Calculated properties

MS2 gives trigonal BiTeI (bismuth telluride iodide) (space group P3m1, No. 156) a cell volume V (Z = 1) of 118.6 Å³ and a volume per atom of 39.54 Å³.

r2SCAN+rVV10 gives monoclinic MoO2(NO3)2 (molybdenyl nitrate) (space group P21/c, No. 14) a cell volume V (44 atoms) of 579.9 Å³.

PBE gives RuNi (space group Pm-3m) a cell volume V (2 atoms) of 24.78 Å³.

r2SCAN+rVV10 predicts that triclinic C18H32N8O6PtS4 (space group P-1, No. 2) has a cell volume V (69 atoms) of 667.9 Å³ and a volume per atom of 9.680 Å³.

PBEsol gives tetragonal PtCo4 (space group I4/m, No. 87) a cell volume V of 114.6 Å³, a number of formula units Z of 2 and a volume per atom of 11.46 Å³.

r2SCAN predicts that monoclinic MnSc3Si3 (space group C2/m, No. 12) has a cell volume V (28 atoms) of 488.0 Å³.

HSE06 gives Ta3Ru (space group Fm-3m) a cell volume V of 263.3 Å³, a number of atoms in the cell of 16 and a volume per atom of 16.46 Å³.

PET-MAD-S 1.6 (machine-learned potential) predicts that tetragonal ZnBaAsF (space group P4/nmm, No. 129) has a cell volume V (8 atoms) of 171.8 Å³.

PBE+D3(BJ) predicts that trigonal HfSeTe (space group P3m1, No. 156) has a cell volume V (Z = 1) of 79.23 Å³.

r2SCAN predicts that tetragonal Ta5Sb4 (space group I4/m, No. 87) has a cell volume V (18 atoms) of 379.1 Å³ and a volume per atom of 21.06 Å³.

r2SCAN predicts that FeBeSi (space group Fdd2) has a cell volume V of 229.4 Å³ and a number of atoms in the cell of 24.

PBEsol predicts that rhombohedral ZnMnTe2 (space group R3m, No. 160) (remark: not the ground state) has a cell volume V (hexagonal axes) of 350.0 Å³ and a number of atoms in the cell of 12.